Calculated properties

Within DFT-LDA, Mn$_4$Co$_3$Fe (space group P4/mmm, #123) (remark: another spin order may be lower) is found to have a net moment per formula unit of 14.58 μB.
NiPt$_7$ (space group P$\bar{4}$3m, #215) was studied in r2SCAN meta-GGA (remark: the magnetic order is undecided), where its magnetic moment equals 2.21 μB per formula unit.
Within r2SCAN meta-GGA, ThSi (space group Cmcm) is found to have a total magnetization of 0.00 μB per formula unit.
Within r²SCAN+U, CrClF$_2$ (space group P4$_2$/mnm, #136) is found to have a total magnetic moment of 0.00 μB/formula unit.
Within DFT-LDA, CdCoO$_2$ (space group P4/mmm, #123) (remark: another spin order may be lower) is found to have a magnetic moment of 3.00 μB/formula unit.
NiRh$_4$Zn$_2$Sn (space group P4/mmm, #123) was studied in r2SCAN meta-GGA, where its total magnetic moment equals 2.34 μB/formula unit.
Within r2SCAN meta-GGA, W31N48 (space group Amm2) (remark: the magnetic order is undecided) is found to have a total spin moment of 0.77 μB per formula unit.
Within r2SCAN meta-GGA, YCuW2O8 (space group P2/c) is found to have a magnetic moment of 0.00 μB per formula unit.